Calculated properties

## Ta2FeB2 (space group P4/mbm, no. 127)
r2SCAN with spin-orbit coupling in second variation results
orbital moment of the most magnetic atom in r2SCAN: 0.095 μB